First-principles data

wolframite-type MgMoO₄, substitutional lead on the molybdenum site, 1 out of 4 by PBEsol → substitution energy E_sub 8.85 eV
wolframite-type ScTaO₄, substitutional gold on the scandium site, 1 out of 4 by r²SCAN → substitution energy E_sub 11.34 eV
triclinic Cd₆ZnSTe₆ (P1, #1), substitutional gallium on the cadmium site (site 3 of 6), 1 out of 12 by HSE06 (remark: doubtful: it includes the strain energy of another functional's geometry) → substitution energy E_sub 1.29 eV
rhombohedral GeAs₂Te₄ (R3̄m, #166), substitutional thallium on the germanium site, 1 out of 4 by LDA (remark: doubtful: it includes the strain energy of another functional's geometry) → substitution energy E_sub 0.16 eV
TlSe-type InGaTe2 (I4/mcm), Cu substituting for Ga, 1 in 8 by HSE06 (remark: doubtful: it includes the strain energy of another functional's geometry) → substitution energy E_sub 1.38 eV
Ba5NbN4F2 (Amm2), P substituting for N (4-fold site), 1 in 16 by HSE06 → substitution energy E_sub -0.41 eV
tetragonal BaScAs (P4/nmm, #129), substitutional antimony on the arsenic site, 1 out of 8 by optB88-vdW (remark: doubtful: it includes the strain energy of another functional's geometry) → substitution energy E_sub 0.66 eV
monoclinic SrCa₂LaIr (P2/m, #10), substitutional iron on the iridium site, 1 out of 6 by r2SCAN+rVV10 (remark: doubtful: it includes the strain energy of another functional's geometry) → substitution energy E_sub 2.46 eV
β-Li₃TaO₄, substitutional niobium on the tantalum site, 1 out of 4 by r²SCAN (remark: doubtful) → substitution energy E_sub 0.67 eV
orthorhombic In₃N₂P (Cmc2₁, #36), substitutional cadmium on the indium site (site 3 of 3), 1 out of 12 by HSE06 (remark: doubtful: it includes the strain energy of another functional's geometry) → substitution energy E_sub 1.31 eV
hexagonal ScOsGe (P6̄2m, #189), substitutional silicon on the germanium site (next to 6 Os and 3 Sc), 1 out of 9 by LAK (remark: doubtful: it includes the strain energy of another functional's geometry) → substitution energy E_sub -1.32 eV
HfAt4 (P-1), V substituting for Hf, 1 in 6 by HSE06+D3(BJ) (remark: doubtful: it includes the strain energy of another functional's geometry) → substitution energy E_sub 2.37 eV
2H-Ag, substitutional aluminum atom, 1 out of 36 by LDA (remark: doubtful: it includes the strain energy of another functional's geometry) → substitution energy E_sub -0.89 eV
trigonal ZrTiVN₃ (P3m1, #156), substitutional sulfur on the nitrogen site (next to 3 Ti and 3 V), 1 out of 12 by LDA (remark: doubtful: it includes the strain energy of another functional's geometry) → substitution energy E_sub 1.95 eV
monoclinic Zr₅C₃N₂ (C2/m, #12), substitutional niobium on the zirconium site (site 3 of 3), 1 out of 15 by r²SCAN → substitution energy E_sub 1.30 eV
ZrNi4In (F-43m), Au substituting for Ni, 1 in 16 by SOGGA → substitution energy E_sub 0.46 eV
CrFe4Ir (F-43m), Rh substituting for Ir, 1 in 4 by HSE06 → substitution energy E_sub -0.03 eV